Calculations on ScRuZn5 (P4/mmm) with DFT (r2SCAN) yield a unit cell volume (Z = 1) of 116.2 Å³. With r2SCAN+rVV10, we obtain for TlNbCl6 (C2/c) a volume of the unit cell (32 atoms) of 822.1 Å³. Calculations on NaAl5Ge (P4/nmm) with r2SCAN+rVV10 yield a cell volume V of 250.7 Å³, a number of atoms in the cell of 14 and a volume per atom of 17.91 Å³. With r2SCAN+U, we obtain for Ca1 In2 Ni1 O5 (Pbam, #55) a volume of the conventional unit cell of 431.6 Å³ and a number of atoms in the cell of 36. Calculations on Cu1 Nd1 Sn1 (P6₃mc, #186) with DFT (r2SCAN) yield a cell volume of 139.4 Å³ and a number of atoms in the cell of 6. Calculations on Al1 As4 Ga6 P3 (R3m, #160) with PET-OMat-S (machine-learned potential) yield a unit cell volume (hexagonal axes) of 944.0 Å³ and a number of formula units Z of 3. With PET-MAD-S 1.6+D3(BJ) (machine-learned potential), we obtain for HfSiO4 (I41/amd) a cell volume V of 257.2 Å³ and a number of atoms in the cell of 24. With DFT (PBEsol), we obtain for LaIr3GeSi (P63/mmc) a conventional cell volume of 204.0 Å³ and a number of formula units Z of 2. With DFT (r2SCAN), we obtain for orthorhombic neodymium manganite a cell volume (Z = 4) of 235.4 Å³. Calculations on CsRbCaFeH6 (P3m1) with DFT (PBEsol) yield a unit cell volume (10 atoms) of 180.6 Å³. Calculations on hexagonal cadmium sulfide with DFT (PBEsol) yield a cell volume of 99.33 Å³ and a number of formula units Z of 2. With DFT (r2SCAN), we obtain for NiPt3B2 (Pm) a cell volume V (6 atoms) of 73.32 Å³. Calculations on Ir5Ni3 (Cmmm) with DFT (r2SCAN) yield a conventional cell volume of 208.5 Å³ and a number of atoms in the cell of 16. Calculations on Bi1 Na1 Te2 (P3m1, #156) with DFT (r2SCAN) yield a cell volume V of 164.7 Å³ and a number of formula units Z of 1. Calculations on B1 Cu2 In1 Se4 (I4̄, #82) with WC yield a unit-cell volume (16 atoms) of 323.8 Å³. Calculations on O4 Pb1 Zr1 (Cmmm, #65) with DFT (r2SCAN) yield a unit-cell volume (Z = 2) of 162.2 Å³ and a volume per atom of 13.52 Å³. Calculations on Cu1 O6 Pa2 (P2₁/c, #14) with DFT (r2SCAN) yield a conventional cell volume (18 atoms) of 224.5 Å³. With r2SCAN+rVV10, we obtain for Ag1 Hg1 Sb1 Te3 (Cc, #9) a volume of the unit cell of 820.1 Å³ and a number of formula units Z of 4. With rev-vdW-DF2, we obtain for Bi2 Se4 Sr1 (R3̄m, #166) a volume of the conventional unit cell (hexagonal axes, 21 atoms) of 620.3 Å³. Calculations on Fr1 H1 Ni1 (Cmcm, #63) with r2SCAN+rVV10 yield a unit cell volume (Z = 4) of 281.5 Å³ and a volume per atom of 23.46 Å³. Calculations on Co1 Cr2 Se6 Ti1 (R3, #146) with DFT (r2SCAN) yield a unit cell volume (hexagonal axes, Z = 3) of 584.3 Å³ and a volume per atom of 19.48 Å³. With hybrid DFT (HSE06), we obtain for FrAlO2 (Fd-3m) a unit-cell volume of 549.6 Å³ and a number of atoms in the cell of 32. With DFT (PBE), we obtain for Ni1 Pt1 S2 (Pmmm, #47) a unit cell volume (4 atoms) of 70.35 Å³. With GFN1-xTB (tight binding), we obtain for Mo1 Se8 W3 (P6̄m2, #187) a conventional cell volume of 228.5 Å³ and a number of formula units Z of 1. With r2SCAN+rVV10, we obtain for Ho2 In1 Te1 (Fm3̄m, #225) a unit-cell volume (Z = 4) of 421.0 Å³ and a volume per atom of 26.31 Å³. Calculations on Ca1 Ga1 La1 (P6₃/mmc, #194) with DFT (r2SCAN) yield a volume of the conventional unit cell of 172.9 Å³, a number of formula units Z of 2 and a volume per atom of 28.82 Å³. With SevenNet-0 (machine-learned potential), we obtain for Ag3 K3 P2 (R3̄m, #166) a conventional cell volume (hexagonal axes) of 680.4 Å³, a number of atoms in the cell of 24 and a volume per atom of 28.35 Å³. Calculations on Pd1 Ru1 Sc2 (P4/mmm, #123) with DFT (r2SCAN) yield a unit cell volume (Z = 1) of 67.96 Å³ and a volume per atom of 16.99 Å³. Calculations on Ni2 Pt2 V1 (C2/m, #12) with DFT (r2SCAN) yield a unit cell volume of 128.7 Å³ and a number of atoms in the cell of 10. With optB88-vdW, we obtain for ilmenite-type magnesium metasilicate a cell volume (hexagonal axes, 30 atoms) of 268.8 Å³. With r2SCAN+U, we obtain for BeV2F6 (P21) a unit cell volume of 211.1 Å³, a number of formula units Z of 2 and a volume per atom of 11.73 Å³. With PET-OMat-S (machine-learned potential), we obtain for As6 Ga1 In6 N1 (R3m, #160) a unit cell volume (hexagonal axes, 42 atoms) of 1141 Å³.